Computed values

## Sc2Mo4Co3C3 (space group C2/c, monoclinic)
r²SCAN results
magnetic moment: 0.16 μB per atom

## Ag3Cl2F (space group I4/mmm)
r²SCAN results
mean Bader basin volume (Ag): 19.0 Å³
mean Bader basin volume (Cl): 22.4 Å³
mean Bader basin volume (F): 13.6 Å³

## Fr2PaCl6 (space group P-3m1)
r2SCAN+rVV10 results
electron mass (in the ab plane): 7.6 m_e

## SrB3O5F (space group P21, monoclinic)
r²SCAN results
volume: 9.0 Å³ per atom